First-principles data

With r²SCAN, we obtain for EuSi<sub>6</sub>ON<sub>8</sub> [Imm2] a Eu local moment of 6.80 Bohr magnetons. Calculations on Bi5CuS8 [C2] with r2SCAN+rVV10 yield a shear modulus G of 25 GPa and a Young's modulus of elasticity of 64 GPa.